| Formula | Symmetry | Method | Result |
|---|---|---|---|
| Cs₂AgCuF₆ | Fm3̄m | r2SCAN meta-GGA | net moment 0.00 μB/formula unit |
| PbCdF₄ | P4/mmm | r2SCAN meta-GGA | magnetic moment per formula unit 0.00 μB |